First-principles data

imiterite (HgAg2S2) was studied in PBE, where its net magnetisation per formula unit equals 0.00 μ_B.

MnGeO4 [No. 65] was studied in mBJ (remark: not the ground state), where its net magnetisation per formula unit equals 3.0 μ_B.

K2PdF5 [P4/mmm] was studied in r2SCAN, where its net magnetisation per formula unit equals 0.00 μ_B.

Within r2SCAN, V2Hf6Sr4Ba3As2O17 [No. 139] is found to have a net magnetisation per formula unit of 0.00 μ_B.

Within PBE, FeBe2Al2 [I4/mmm] is found to have a net magnetisation per formula unit of 0.00 μ_B.

Within r2SCAN, Hg2GeSe2S2 [No. 5] is found to have a net magnetisation per formula unit of 0.00 μ_B.

Within PBEsol+SOC, Nb2MoCo [P4/mmm] is found to have a net magnetisation per formula unit of 0.89 μ_B.

GaTi3C [No. 63] was studied in r2SCAN, where its net magnetisation per formula unit equals 0.00 μ_B.

Within LDA, Ru2CoRh [Pmm2] (remark: not the ground state) is found to have a net magnetisation per formula unit of 0.97 μ_B.

Ni3LaO4 [No. 223] was studied in PBE, where its net magnetisation per formula unit equals 0.53 μ_B.

zinc-blende GeSi [F-43m] was studied in HSE06, where its net magnetisation per formula unit equals 0.00 μ_B.

Within LDA, Hf2VSeS5 [No. 8] (remark: another spin order may be lower) is found to have a net magnetisation per formula unit of 1.00 μ_B.

Tl2LuYO4 [P3m1] was studied in r²SCAN+rVV10, where its net magnetisation per formula unit equals 0.00 μ_B.

Ga2CaP2 [No. 194] was studied in r2SCAN, where its net magnetisation per formula unit equals 0.00 μ_B.

LiGa3 [Pm-3m] was studied in r2SCAN, where its net magnetisation per formula unit equals 0.00 μ_B.

Within r2SCAN, NiFeNb6 [No. 200] is found to have a net magnetisation per formula unit of 0.00 μ_B.

Sn2LiBr5 [No. 15] was studied in r²SCAN+rVV10, where its net magnetisation per formula unit equals 0.00 μ_B.

Within revPBE, DyY [P-6m2] (remark: another spin order may be lower) is found to have a net magnetisation per formula unit of 4.49 μ_B.

Within r2SCAN, Mn6YGe6 [No. 191] is found to have a net magnetisation per formula unit of 0.00 μ_B.

Within r2SCAN, AuCa2N [No. 63] is found to have a net magnetisation per formula unit of 0.00 μ_B.

Cu2IrSc8 [No. 12] was studied in r2SCAN, where its net magnetisation per formula unit equals 0.00 μ_B.

Within r2SCAN, δ-WN [P-6m2] is found to have a net magnetisation per formula unit of 0.00 μ_B.

Within PBEsol, MnVSb2Br2 [Pm] (remark: another spin order may be lower) is found to have a net magnetisation per formula unit of 4.12 μ_B.

PtSi4As2 [No. 8] was studied in r²SCAN+rVV10, where its net magnetisation per formula unit equals 0.00 μ_B.

Within PBEsol+SOC, Ni5O8 [C2/m] (remark: not the ground state) is found to have a net magnetisation per formula unit of 3.65 μ_B.

Bi4Mg5Ba [No. 164] was studied in r²SCAN+rVV10, where its net magnetisation per formula unit equals 0.00 μ_B.

Within r2SCAN, CuLi [No. 123] is found to have a net magnetisation per formula unit of 0.00 μ_B.

Within PBEsol, VBa2SbO6 [No. 225] (remark: another spin order may be lower) is found to have a net magnetisation per formula unit of 2.0 μ_B.

Li4BaBi2 [R-3m] was studied in r²SCAN+rVV10, where its net magnetisation per formula unit equals 0.00 μ_B.

Mn3Sb2O4I4 [No. 64] was studied in r²SCAN+U+rVV10, where its net magnetisation per formula unit equals 0.00 μ_B.

Within r²SCAN+D4, BiLuTe3 [No. 156] is found to have a net magnetisation per formula unit of 0.00 μ_B.

Hf3CS3 [No. 214] was studied in r2SCAN, where its net magnetisation per formula unit equals 0.00 μ_B.